Calculated properties

Fr₅O₆Pu (C2/m)
functional: r²SCAN+U
Pu–O nearest-neighbor distance: 2.01 Å
Fr–O nearest-neighbor distance: 2.95 Å

ZnTiF₆·6H₂O (R3̄)
functional: r²SCAN+rVV10
theoretical E_gap: 3.65 eV

Pt2Ge3 (Pnma), (100) surface, ending in Pt over Ge, Ge and Pt and, on the other side, ending in Ge over Ge and Pt
functional: r2SCAN meta-GGA
mean E_surf: 1.38 J/m2
half the trace of the mean surface stress tensor (tensile positive): 0.4 N/m

AlIn₂La₃ (P3̄m1)
functional: r2SCAN meta-GGA
worst-axis ρ0λ: 52.0 ×10⁻¹⁶ Ω m²